First-principles data

Formula & Space group & Method & Remark & Result \\
\hline
AcBiOTe2 & R-3m & r2SCAN+rVV10 & - & unit cell volume (hexagonal axes) 899.4 Å³; number of atoms in the cell 30; volume per atom 29.98 Å³ \\
As2KMg2Na & P4mm & PBEsol+D3 & - & cell volume 145.8 Å³; number of formula units Z 1 \\
Fe17NdSm & R3m & DFT (PBE) & - & conventional cell volume (hexagonal axes, Z = 3) 787.7 Å³ \\
pyrite-type ruthenium disulfide & - & rev-vdW-DF2 & - & volume of the unit cell 178.9 Å³; number of atoms in the cell 12 \\
C2Ta3 & R-3m & DFT (r2SCAN) & - & unit cell volume (hexagonal axes, Z = 3) 190.8 Å³ \\
Co5GaY5 & Cmcm & DFT (r2SCAN) & - & unit-cell volume 872.1 Å³; number of formula units Z 4 \\
GaLu3O6 & R3 & DFT (PBEsol) & - & unit cell volume (hexagonal axes) 373.6 Å³; number of formula units Z 3; volume per atom 12.45 Å³ \\
BrCl3CsH2Rb & C2 & r2SCAN50 & - & unit cell volume 469.8 Å³; number of formula units Z 2 \\
GaRh4Sc2Zn & P4/mmm & PET-MAD-S 1.6 (machine-learned potential) & - & cell volume 118.1 Å³; number of atoms in the cell 8 \\
Sc2In2C & R-3m & MACE-MPA-0 (machine-learned potential) & - & volume of the unit cell (hexagonal axes, Z = 3) 306.1 Å³ \\
Au4In3Sb2Sn3 & R3m & DFT (r2SCAN) & - & cell volume V (hexagonal axes, Z = 3) 903.0 Å³ \\
SeS & P4/mmm & PET-OMat-S (machine-learned potential) & - & cell volume 40.20 Å³; number of formula units Z 1 \\
Ga2LaSi2 & P-3m1 & BEEF-vdW & - & volume of the conventional unit cell 111.0 Å³; number of atoms in the cell 5 \\
MnO4Sb & I41/a & r2SCAN+rVV10 & - & cell volume 533.3 Å³; number of formula units Z 8 \\
AgAuPb3 & C2 & DFT (r2SCAN) & - & cell volume 525.2 Å³; number of atoms in the cell 20 \\
LaRu2P2 & I4/mmm & DFT (PBEsol) & - & unit cell volume (10 atoms) 170.5 Å³; volume per atom 17.05 Å³ \\
Hf3Se4Te2 & P-3m1 & rVV10 & - & unit cell volume 248.7 Å³; number of formula units Z 1; volume per atom 27.63 Å³ \\
AuB2Zr2 & Cmmm & DFT (r2SCAN) & - & unit-cell volume (10 atoms) 142.8 Å³ \\
FeB-type NiY & - & PET-OMat-S (machine-learned potential) & - & volume of the conventional unit cell 161.3 Å³; number of formula units Z 4 \\
AuCu & Pm-3m & DFT (PBEsol) & - & volume of the unit cell (2 atoms) 28.36 Å³; volume per atom 14.18 Å³ \\
CIN & Pmmn & r2SCAN+D3(BJ) & doubtful: it relaxed to a cell whose proportions differ from the given one's by over 8% & volume of the unit cell (Z = 2) 157.1 Å³ \\
V2C (divanadium carbide) & P-3m1 & DFT (r2SCAN) & - & cell volume 32.34 Å³; number of formula units Z 1 \\
monoclinic sodium antimony disulfide & - & DFT (r2SCAN) & - & conventional cell volume 389.4 Å³; number of formula units Z 4 \\
AgAuTa10 & C2/m & PET-OMat-S (machine-learned potential) & - & volume of the unit cell (24 atoms) 434.0 Å³ \\
Al2FeIr2MnV2 & P-4m2 & DFT (r2SCAN) & - & conventional cell volume 102.6 Å³; number of formula units Z 1 \\
Pd2S & P4/mmm & DFT (r2SCAN) & - & cell volume V 48.72 Å³; number of formula units Z 1; volume per atom 16.24 Å³ \\
BaNbO6SrZr & P4mm & DFT (PBEsol) & - & cell volume V (Z = 1) 137.9 Å³; volume per atom 13.79 Å³ \\
Cl2Co4Mn5S8 & Pmm2 & r2SCAN+rVV10 & - & cell volume (Z = 1) 386.1 Å³ \\
AlBr2 & C2/m & PBEsol+D4 & doubtful: it relaxed to a cell whose proportions differ from the given one's by over 8% & unit cell volume (12 atoms) 360.9 Å³ \\
Ge2MgO6Zn & R3 & MACE-MPA-0 (machine-learned potential) & - & conventional cell volume (hexagonal axes, 30 atoms) 306.3 Å³ \\
Cd2Hg2Se3Te & C2 & r2SCAN+rVV10 & - & cell volume 481.6 Å³; number of atoms in the cell 16 \\
Ge2Mo3 & P4/mbm & DFT (r2SCAN) & - & unit cell volume 152.4 Å³; number of formula units Z 2 \\